Calculated properties

Cu1 Rh4 Ti5 in P4/mmm was studied in r²SCAN, where its reflectance dip wavelength equals 540 nm and its reflectance R(λ_dip) equals 36 %.
Hg1 O3 Ta1 in P4̄c2 was studied in r²SCAN, where its ΔHf equals -2.31 eV per atom.
PtRhB2 in I-4m2 (at 1.5 GPa) was studied in r²SCAN, where its cell parameter a equals 3.777 Å, its c-axis length equals 7.439 Å, its ρ equals 9.999 g cm⁻³, its mean nearest-neighbour (NN) spacing equals 1.927 Å, its min. Pt–1NN distance equals 2.138 Å and its first-shell Pt bond distance (max.) equals 2.138 Å.
Mg1 Mn1 Ru2 in P4/mmm was studied in r²SCAN, where its hyperbolic spectral bandwidth Δ(ħω) equals 0.00 eV and its average interband dielectric loss factor ε″ over the 800–2500 nm band equals 42.
Ca1 Cd1 O1 Se1 in P6₃mc was studied in MS1, where its reciprocal of the direction-averaged inverse hole effective mass equals 0.420 m₀.
Within r²SCAN, SmMoO4Br in P-1 (remark: 4f levels left out) is found to have a convex hull distance ΔE_hull of 0.0 meV/atom and a ρ of 5.02 g cm⁻³.
Within PET-OMAD-S (machine-learned potential), Cd3SnS3Se in R3m (remark: without LO-TO splitting) is found to have a highest-frequency Γ mode without LO–TO splitting of 238 cm⁻¹.
Within r²SCAN, NbRhSi in Pnma is found to have a centroid of the phonon DOS of 242 cm⁻¹, a Debye temperature ΘD based on the mean phonon frequency ⟨ω⟩ of 464 K, a largest gap in the vibrational density of states (VDOS) of 116 cm⁻¹, a zero-point energy correction of 45.0 meV/atom and a specific heat at constant volume at 298 K of 0.294 kJ/(kg K).